RbBa2P5O15 in #7 was studied in DFT-PBEsol, where its cell volume V (46 atoms) equals 691.8 Å³.
Within DFT (LDA), Ba4Ag3Ge20 in #223 is found to have a unit-cell volume (Z = 2) of 1221 Å³ and a volume per atom of 22.62 Å³.
Zr2Ti2PdAu in #119 was studied in DFT-r2SCAN, where its volume of the unit cell equals 447.2 Å³ and its number of atoms in the cell equals 24.
LuBi(BO3)2 in #11 was studied in DFT-r2SCAN, where its unit cell volume equals 231.2 Å³ and its number of formula units Z equals 2.
Within DFT-r2SCAN, Gd2OsIn8 in P4/mmm is found to have a cell volume V of 261.5 Å³ and a number of formula units Z of 1.
Mg2Cd3S4Te in #160 was studied in DFT-PBEsol, where its unit-cell volume (hexagonal axes, 30 atoms) equals 774.4 Å³.
Within DFT-r2SCAN, Mo2Cr3Fe in #166 (remark: doubtful: a missing or small moment may come from starting with too little spin, or none) is found to have a unit cell volume (hexagonal axes) of 225.9 Å³ and a number of atoms in the cell of 18.
Within DFT-r2SCAN, BaPt4Ge12 in #204 is found to have a unit-cell volume of 662.3 Å³, a number of atoms in the cell of 34 and a volume per atom of 19.48 Å³.
Within DFT-PBEsol, AgZn5AlSn in #160 is found to have a cell volume (hexagonal axes) of 414.5 Å³ and a number of formula units Z of 3.
Within DFT (LDA), zirconium diselenide (ZrSe2) in #166 is found to have a unit-cell volume (hexagonal axes, Z = 3) of 222.2 Å³.
BeCuP in #216 was studied in DFT-r2SCAN, where its unit-cell volume equals 151.0 Å³, its number of atoms in the cell equals 12 and its volume per atom equals 12.58 Å³.
Ni4Mn3Al in #229 was studied in DFT-r2SCAN, where its unit-cell volume (16 atoms) equals 196.7 Å³ and its volume per atom equals 12.30 Å³.
TaNb7O20 in #71 was studied in DFT-r2SCAN, where its volume of the unit cell equals 1590 Å³, its number of formula units Z equals 4 and its volume per atom equals 14.20 Å³.
B2 ScAu was studied in vdW-DF3-opt2, where its unit cell volume (2 atoms) equals 38.36 Å³.
Within MACE-MPA-0 (machine-learned potential), ScCuSeS in #8 is found to have a cell volume V of 474.0 Å³ and a number of atoms in the cell of 24.
Within DFT-r2SCAN, Ti2Ag in #139 is found to have a unit cell volume of 102.5 Å³ and a number of formula units Z of 2.
Rh2ZnPdBi8 in #139 was studied in PET-OMat-S (machine-learned potential), where its conventional cell volume equals 641.8 Å³ and its number of formula units Z equals 2.
Within DFT-r2SCAN, pyrochlore Sc2Si2O7 in Fd-3m is found to have a unit cell volume (Z = 8) of 804.5 Å³ and a volume per atom of 9.142 Å³.
La2TeI4 in P21/m was studied in r2SCAN+D4, where its unit-cell volume equals 567.3 Å³, its number of formula units Z equals 2 and its volume per atom equals 40.52 Å³.
Within DFT-r2SCAN, Hf4Ir2In5 in #10 is found to have a unit-cell volume of 230.2 Å³, a number of atoms in the cell of 11 and a volume per atom of 20.93 Å³.
Within DFT-r2SCAN, Ba3MgTe4 in #62 is found to have a conventional cell volume of 1275 Å³ and a number of atoms in the cell of 32.
Within DFT-r2SCAN, calcium magnesium oxide (CaMgO2) in #59 is found to have a volume of the conventional unit cell of 92.64 Å³, a number of atoms in the cell of 8 and a volume per atom of 11.58 Å³.
Within vdW-DF-cx, Ta3S2 in #139 is found to have a unit cell volume of 163.8 Å³ and a number of formula units Z of 2.
LiCuO in #139 was studied in DFT-r2SCAN, where its unit cell volume equals 269.5 Å³, its number of atoms in the cell equals 24 and its volume per atom equals 11.23 Å³.
Within DFT-PBEsol, PtNiSi2 in #31 is found to have a unit-cell volume (Z = 2) of 107.6 Å³.
Within DFT (LDA), CdSnSb2 in #122 is found to have a volume of the conventional unit cell (16 atoms) of 534.8 Å³ and a volume per atom of 33.42 Å³.
Within DFT-PBE, ordered AlP0.8As0.2 in #160 is found to have a unit cell volume (hexagonal axes, 30 atoms) of 641.1 Å³.
tantala (Ta2O5) in #65 was studied in DFT (LDA), where its cell volume V equals 190.4 Å³ and its number of formula units Z equals 2.
K3ScF6 in #12 was studied in r2SCAN+rVV10, where its unit cell volume equals 338.7 Å³ and its number of formula units Z equals 2.
Within DFT-r2SCAN, Cu2CdSiSe3S in #31 is found to have a cell volume V (Z = 2) of 344.2 Å³.
Within DFT-PBEsol, Ba3MgO4 in #167 is found to have a conventional cell volume (hexagonal axes) of 879.4 Å³ and a number of formula units Z of 6.
NiAuBi4 in #15 was studied in r2SCAN+rVV10, where its volume of the conventional unit cell equals 607.0 Å³ and its number of atoms in the cell equals 24.